Crystal; Space group; Method; Result
AgAu5; #65; r2SCAN; "average QTAIM charge of Ag 0.30 e; average QTAIM charge of Au -0.06 e"
CaNiIrGa2; I-4m2; r2SCAN; "average QTAIM charge of Ca 1.42 e; average QTAIM charge of Ni -0.24 e; average QTAIM charge of Ir -1.18 e; average QTAIM charge of Ga 0.00 e"
La3IrPd; #2; r2SCAN; "average QTAIM charge of La 1.14 e; average QTAIM charge of Ir -1.90 e; average QTAIM charge of Pd -1.51 e"
C24H32Br2N4O6; #2; r2SCAN+rVV10; "average QTAIM charge of C 0.40 e; average QTAIM charge of H 0.11 e; average QTAIM charge of O -1.24 e; average QTAIM charge of N -1.34 e; average QTAIM charge of Br -0.06 e"
FeGa3; #136; r2SCAN; "average QTAIM charge of Fe -0.48 e; average QTAIM charge of Ga 0.16 e"
SrAu11Zn; #12; r2SCAN; "average QTAIM charge of Sr 1.51 e; average QTAIM charge of Au -0.20 e; average QTAIM charge of Zn 0.66 e"
C16H14N2O4; #2; r2SCAN+rVV10; "average QTAIM charge of C 0.33 e; average QTAIM charge of H 0.17 e; average QTAIM charge of O -1.25 e; average QTAIM charge of N -1.34 e"
B33 ZrAl; -; r2SCAN; "average QTAIM charge of Zr 0.99 e; average QTAIM charge of Al -0.99 e"